Computed values

15R-SiC (R3m, #160) by SevenNet-l3i5 (machine-learned potential) -> cell volume (hexagonal axes) 314.8 Å³, number of atoms in the cell 30
orthorhombic O3 Sn1 Sr1 (Imma, #74) by GGA-PBE -> conventional cell volume 274.7 Å³, number of formula units Z 4, volume per atom 13.74 Å³
orthorhombic Al1 As1 Ga1 Sb1 (Pmm2, #25) by GGA-PBE -> volume of the conventional unit cell 108.9 Å³, number of formula units Z 1, volume per atom 27.22 Å³
orthorhombic Ga1 O1 (Immm, #71) by SevenNet-l3i5 (machine-learned potential) (remark: doubtful: it relaxed to a cell whose proportions differ from the given one's by over 8%) -> cell volume V (Z = 4) 115.9 Å³, volume per atom 14.48 Å³
trigonal C1 Hf2 N4 (P-3m1, #164) by LDA -> unit-cell volume (Z = 1) 83.11 Å³
monoclinic Au3 In2 Pd4 (C2/m, #12) by HSE06 -> volume of the unit cell 303.5 Å³, number of formula units Z 2
cubic spinel Zn2GeO4 (Fd-3m) by rigid-ion Morse (force field) -> unit cell volume (56 atoms) 562.4 Å³, volume per atom 10.04 Å³
chalcopyrite LiAlTe2 by r2SCAN+rVV10 -> cell volume V (16 atoms) 476.2 Å³
Be(OH)F (Pmn21) by HSE06 -> cell volume 58.16 Å³, number of formula units Z 2
rhombohedral Al3 As2 In2 P3 (R3m, #160) by GGA-PBEsol -> conventional cell volume (hexagonal axes) 700.4 Å³, number of formula units Z 3, volume per atom 23.35 Å³
hexagonal As1 C1 Ti2 (P6_3/mmc, #194) by SevenNet-0 (machine-learned potential) -> cell volume V 107.9 Å³, number of atoms in the cell 8
monoclinic Ca1 Fe4 O7 Sr1 (Cc, #9) by r2SCAN+U -> conventional cell volume (Z = 4) 705.1 Å³